At the r2SCAN meta-GGA level, Sc4Ba3O9 (R-3) shows a cell volume (hexagonal axes) of 691.2 Å³, a number of formula units Z of 3 and a volume per atom of 14.40 Å³.
At the MS2 level, BiCuCl4 (R-3m) shows a volume of the conventional unit cell (hexagonal axes, Z = 3) of 429.0 Å³.
At the r2SCAN meta-GGA level, Ce2CaN3 (C2/m) shows a unit cell volume (24 atoms) of 385.7 Å³.
At the HSEsol level, TaFrCl6 (R-3) shows a conventional cell volume (hexagonal axes, 24 atoms) of 732.5 Å³.
According to r2SCAN meta-GGA, FeBaAsO (P4/nmm) has a unit-cell volume (Z = 2) of 180.3 Å³.
At the Tersoff (force field) level, SiGe3 (P-4m2) shows a unit cell volume of 87.74 Å³, a number of formula units Z of 1 and a volume per atom of 21.94 Å³.
At the r2SCAN meta-GGA level, NbTaFeBa3O9 (P3m1) shows a unit-cell volume of 205.9 Å³ and a number of atoms in the cell of 15.
At the r2SCAN meta-GGA level, Rh7Sr3P2 (R-3m) shows a cell volume V (hexagonal axes) of 652.7 Å³ and a number of atoms in the cell of 36.
According to r2SCAN meta-GGA, CuAu-ordered Ga0.5Al0.5N has a conventional cell volume (4 atoms) of 43.56 Å³.
According to r2SCAN meta-GGA, AgLiS (Cmc21) has a cell volume of 277.4 Å³ and a number of atoms in the cell of 12.
According to DFT (PBE), ordered InCl0.5I0.5 (P4/mmm) has a conventional cell volume (4 atoms) of 158.1 Å³.
At the BEEF-vdW level, Rb3PSe4 (I-43m) shows a cell volume V (Z = 2) of 592.9 Å³.